Calculated properties

Compound & Space group & Functional & Volume of the unit cell [Å³] & Number of atoms in the cell \\
\hline
Hf2Zr3BN4 & C2/m & PET-MAD-S 1.6 (machine-learned potential) & 249.1 & 20 \\